First-principles data

compound	space group	method	result
BaFe2Se3	Pnma	vdW-DF2	unit-cell volume 665.0 Å³; number of atoms in the cell 24
Ge$_3$Nb$_4$	C2/c, #15	r2SCAN meta-GGA	unit-cell volume (Z = 16) 1872 Å³
Zn2Cd2SSeTe2	Fmm2	MACE-MPA-0 (machine-learned potential)	unit-cell volume 921.9 Å³; number of formula units Z 4; volume per atom 28.81 Å³
Cl$_3$V	R-3, #148	r²SCAN+U+rVV10	unit-cell volume (hexagonal axes) 554.4 Å³; number of formula units Z 6